Computed values

According to r2SCAN+rVV10, BaFSnTe$_2$ in P4/nmm, #129 has a computed E$_{gap}$ of 0.00 eV.
At the PET-MAD-S 1.6 (machine-learned potential) level, ordered Ge$_{0.25}$Si$_{0.75}$ in P$\bar{4}$m2, #115 (external pressure of 1 GPa) shows an average volume per atom of 20.5 Å^3/atom.